CaTiF6 (calcium hexafluorotitanate) (Fm-3m, No. 225) was studied in SevenNet-0+D3(BJ) (machine-learned potential), where its unit cell volume equals 569.2 Å³, its number of formula units Z equals 4 and its volume per atom equals 17.79 Å³.
Within optB86b-vdW, HfZrS6 (Pm) is found to have a unit cell volume of 164.3 Å³ and a number of formula units Z of 1.
MnY2S4 (Fd-3m, No. 227) was studied in DFT (PBEsol), where its unit cell volume equals 1305 Å³ and its number of atoms in the cell equals 56.
MgCuO2 (I41/amd) was studied in DFT (LDA), where its unit cell volume equals 144.9 Å³, its number of formula units Z equals 4 and its volume per atom equals 9.058 Å³.
Cu3Ag2Ni (C2/m, No. 12) was studied in DFT (PBEsol), where its unit cell volume (12 atoms) equals 156.7 Å³.
Ca2Cs2H2Cl3F (C2/m, No. 12) was studied in DFT (PBEsol), where its unit cell volume (20 atoms) equals 496.7 Å³ and its volume per atom equals 24.83 Å³.
Zn2Ta2O7 (C2/m) was studied in r²SCAN+rVV10, where its unit cell volume (22 atoms) equals 292.2 Å³ and its volume per atom equals 13.28 Å³.
Sn2PbBaO6 (Amm2, No. 38) was studied in MACE-MPA-0 (machine-learned potential), where its unit cell volume equals 290.1 Å³ and its number of atoms in the cell equals 20.
Within AM05, TaRhBa2O6 (Fm-3m, No. 225) is found to have a unit cell volume (40 atoms) of 524.7 Å³ and a volume per atom of 13.12 Å³.
Within DFT (r2SCAN), CdHgS2 (P-4m2) is found to have a unit cell volume of 205.7 Å³ and a number of atoms in the cell of 8.
Within DFT (r2SCAN), Lu2MgC2 (P-3m1, No. 164) is found to have a unit cell volume (Z = 1) of 75.58 Å³.
Cu2OSe (I-42d, No. 122) was studied in hybrid DFT (HSE06), where its unit cell volume (Z = 4) equals 242.4 Å³.
RbTlGeTe4 (I-4) was studied in r²SCAN+rVV10, where its unit cell volume equals 540.4 Å³ and its number of formula units Z equals 2.
NiAl2O5 (P2_1/c, No. 14) was studied in r²SCAN+U, where its unit cell volume (Z = 8) equals 564.5 Å³ and its volume per atom equals 8.820 Å³.
NaK3O2 (P4_2/mcm, No. 132) was studied in DFT (r2SCAN), where its unit cell volume equals 234.8 Å³ and its number of formula units Z equals 2.
Within DFT (LDA), InF3 (indium fluoride) (R-3c, No. 167) (remark: doubtful: it relaxed to a cell whose proportions differ from the given one's by over 8%) is found to have a unit cell volume (hexagonal axes, Z = 6) of 323.3 Å³ and a volume per atom of 13.47 Å³.